Simulation summary

Compound  Symmetry  Functional  Remark  Net magnetic moment [μB per formula unit]
D019 ZrNi₃  -  r²SCAN  -  0.00
Hg₃Se₂S  Cc, #9  r2SCAN+rVV10  -  0.00
BiVSi2S2  P4mm  PBE  another spin order may be lower  0.96
Zr₈BN₇  Fm-3m, #225  r²SCAN  -  0.00
Sc2OsAu  Fm-3m  r2SCAN+rVV10  -  0.00
BaGa(BO3)F2  P-62c  r²SCAN  -  0.00
Mn2Co13Be3Si2  I4/mmm  PBE  -  22.09
NiAs-type CrSe  -  WC  not the ground state  3.78
W₉Si  P4/mmm, #123  r²SCAN  -  0.00
Ba₄In₂O₆(O₂)  P4/mmm, #123  r2SCAN+rVV10  -  0.00
Cu₂GeSiO₆  R3, #146  LDA  another spin order may be lower  2.0
Li₆VBr₂Cl₆  Fm-3m, #225  PBE  another spin order may be lower  3.0